Simulation summary

Formula & Symmetry & Method & Result \\
\hline
Fr1 O2 Tm1 & P6₃/mmc, #194 & r2SCAN meta-GGA & formation energy from the elements -2.84 eV/atom \\
Co2 Fe3 Nb1 O24 P6 & R3, #146 & r²SCAN+U & magnetization M 0.03 μB/atom \\